Computed values

Q: What does r2SCAN give for EuHfS₃ in Pnma?
A: The volume of the unit cell (20 atoms) is 451.4 Å³ and the volume per atom is 22.57 Å³.

Task: estimate the r2SCAN+rVV10 result for Bi₃VO₇ in P-1.
Answer: volume of the conventional unit cell (44 atoms) 670.1 Å³ and volume per atom 15.23 Å³